First-principles data

When K2Sb2Te3S [P1] is calculated with r2SCAN+rVV10, the energy above the hull (EAH) is 35 meV/atom, the atomisation energy per atom is 2.89 eV/atom, the ρ_calc is 4.31 g/cm3 and the formation energy E_f calculated with spin–orbit coupling (SOC) is -0.635 eV/atom.